First-principles data

Q: What does PBEsol give for MgGaF₅ in C2/c, monoclinic?
A: The reciprocal of the direction-averaged inverse hole effective mass is 3.505 m_e.

Q: What does PBEsol give for Li₂CaBr₄ in C2/m, monoclinic?
A: The reciprocal of the direction-averaged inverse hole effective mass is 1.028 m_e, the modulus of rigidity (Hill average) is 4.41 GPa, the Young's modulus (Voigt–Reuss–Hill average) is 11.21 GPa and the isotropic Poisson ratio (VRH) is 0.272.

Q: What does PBEsol give for Al₃PAs₂ in P6₃mc, hexagonal?
A: The reciprocal of the direction-averaged inverse hole effective mass is 0.317 m_e, the modulus of rigidity (Hill average) is 39.72 GPa, the Young's modulus (Voigt–Reuss–Hill average) is 101.6 GPa, the C11 is 135.6 GPa and the C12 is 53.87 GPa.

Task: estimate the r2SCAN result for CsRbPdH₄ in I-4m2, tetragonal (remark: doubtful).
Answer: reciprocal of the direction-averaged inverse hole effective mass 6.907 m_e